Calculated properties

When orthorhombic Li2Na2KRb3Te4 (space group #42) is calculated with GGA-PBEsol, the unit cell volume (48 atoms) is 1613 Å³.
When tetragonal Ga2PN (space group #123) is calculated with r²SCAN, the volume of the conventional unit cell (Z = 1) is 53.28 Å³ and the volume per atom is 13.32 Å³.
We ran HSE on monoclinic Ti3HfC2 (space group #6) and found that its unit-cell volume is 83.37 Å³ and its number of atoms in the cell is 6.
We ran GGA-PBEsol on orthorhombic AgY2Ge (space group #38) and found that its cell volume is 186.5 Å³ and its number of formula units Z is 2.